DFT results

r2SCAN, for the best-conducting or the mean polarisation gives NbCuGe in P4/nmm (remark: above a zero of ε1 at 0.31 eV that is too damped to count) a lowest plasmon energy for the most conductive or the average polarisation of 19.49 eV.
r2SCAN, for the best-conducting or the mean polarisation gives cubic perovskite SrMoO₃ a lowest plasmon energy for the most conductive or the average polarisation of 2.50 eV.